Simulation summary

We ran DFT-r2SCAN on lanthanum palladium gold silicide (LaPdAuSi2) in I-4m2, tetragonal and found that its elastic stiffness constant C11 is 193 GPa, its elastic stiffness constant C12 is 65.8 GPa, its elastic stiffness constant C13 is 101 GPa, its elastic stiffness constant C33 is 200 GPa, its elastic stiffness constant C44 is 73.9 GPa and its elastic stiffness constant C66 is 45.5 GPa.
When the Co-Ni-Rh-Ir compound CoNi2RhIr in P2_1/m, monoclinic is calculated with DFT-r2SCAN, the elastic stiffness constant C44 is 151 GPa, the elastic stiffness constant C55 is 117 GPa, the elastic stiffness constant C66 is 160 GPa, the elastic stiffness constant C15 is -53.6 GPa, the elastic stiffness constant C25 is 17.5 GPa and the elastic stiffness constant C35 is 36.2 GPa.
We ran DFT-r2SCAN on Tb3NS3 in Pnma and found that its elastic stiffness constant C44 is 48.6 GPa, its elastic stiffness constant C55 is 43.1 GPa and its elastic stiffness constant C66 is 26.1 GPa.
When strontium ruthenium nitride (Sr3RuN3) in P6_3/m, hexagonal is calculated with DFT-r2SCAN, the elastic stiffness constant C11 is 109 GPa, the elastic stiffness constant C12 is 34.3 GPa, the elastic stiffness constant C13 is 42.0 GPa, the elastic stiffness constant C33 is 136 GPa and the elastic stiffness constant C44 is 36.1 GPa.